MgMn2As2 (P42/nmc)
functional: r2SCAN+rVV10
calculated density: 4.40 g/cm^3
crystal binding energy relative to isolated atoms: 3.51 eV/atom

Pd3Pt3Sn2Si (P-62m)
functional: DFT (r2SCAN)
calculated density: 13.23 g/cm^3
energy above the convex hull of competing phases: 17 meV per atom
crystal binding energy relative to isolated atoms: 5.10 eV/atom
Fermi-level density of states: 0.18 per eV per atom

Li2MgSiO4 (Pc)
functional: DFT-PBE
calculated density: 2.55 g/cm^3
energy above the convex hull of competing phases: -32 meV per atom
crystal binding energy relative to isolated atoms: 5.32 eV/atom

YGeSb (Cmcm)
functional: r2SCAN+rVV10
calculated density: 6.57 g/cm^3
crystal binding energy relative to isolated atoms: 4.55 eV/atom
Fermi-level density of states: 0.257 per eV per atom

Hg24Pb17Se11 (P4/mmm)
functional: DFT (r2SCAN)
calculated density: 10.57 g/cm^3
crystal binding energy relative to isolated atoms: 1.93 eV/atom
Fermi-level density of states: 0.277 per eV per atom

Hf(TeO3)2 (P21/c)
functional: DFT-PBE
calculated density: 5.42 g/cm^3
energy above the convex hull of competing phases: 13 meV per atom
crystal binding energy relative to isolated atoms: 5.15 eV/atom

Ca2AcRuO6 (P21)
functional: DFT (r2SCAN)
calculated density: 6.16 g/cm^3
energy above the convex hull of competing phases: -30 meV per atom
crystal binding energy relative to isolated atoms: 5.81 eV/atom

ScCrF6 (Imma)
functional: r2SCAN+U
calculated density: 2.40 g/cm^3
energy above the convex hull of competing phases: 21 meV per atom

FeIr (P4/nmm)
functional: DFT (r2SCAN)
calculated density: 15.64 g/cm^3
energy above the convex hull of competing phases: 142 meV per atom
crystal binding energy relative to isolated atoms: 5.95 eV/atom
Fermi-level density of states: 0.74 per eV per atom

RhPt3Al3Si (R3)
functional: DFT (r2SCAN)
calculated density: 11.72 g/cm^3
energy above the convex hull of competing phases: 67 meV per atom
crystal binding energy relative to isolated atoms: 5.72 eV/atom
Fermi-level density of states: 0.11 per eV per atom

K2SnSe3 (Cmce)
functional: r2SCAN+rVV10
calculated density: 4.10 g/cm^3
crystal binding energy relative to isolated atoms: 3.29 eV/atom
experiment: K2SnSe3 (triclinic, P-1): density 3.53 g/cm³ (single crystal, calculated from X-ray cell)

MnHfN2 (P2/c)
functional: DFT (r2SCAN)
calculated density: 9.46 g/cm^3
crystal binding energy relative to isolated atoms: 6.08 eV/atom

Tl3PS3 (R3m)
functional: r2SCAN+rVV10
calculated density: 6.86 g/cm^3
energy above the convex hull of competing phases: 44 meV per atom
crystal binding energy relative to isolated atoms: 3.25 eV/atom

BaAu2O4 (Cmmm)
functional: DFT (r2SCAN)
calculated density: 8.04 g/cm^3
energy above the convex hull of competing phases: 91 meV per atom
crystal binding energy relative to isolated atoms: 4.02 eV/atom

YbAg4 (I4/m)
functional: DFT (r2SCAN)
calculated density: 10.39 g/cm^3
crystal binding energy relative to isolated atoms: 2.89 eV/atom
Fermi-level density of states: 0.859 per eV per atom

Ni3AlC (Pm-3m)
functional: DFT (r2SCAN)
calculated density: 6.84 g/cm^3
energy above the convex hull of competing phases: 164 meV per atom
crystal binding energy relative to isolated atoms: 5.21 eV/atom
Fermi-level density of states: 0.39 per eV per atom